First-principles data

formula	symmetry	method	result
rock-salt CaO	Fm-3m	r2SCAN+U	cell volume 110.2 Å³; number of formula units Z 4; volume per atom 13.78 Å³
MgSc2Pt2	Immm	PBEsol	cell volume 184.6 Å³; number of formula units Z 2
TaI2Cl2	Immm	r2SCAN+rVV10	unit cell volume 603.8 Å³; number of atoms in the cell 20
tetragonal TaNbMo₃	I4mm	MS1	unit cell volume (Z = 2) 163.2 Å³; volume per atom 16.32 Å³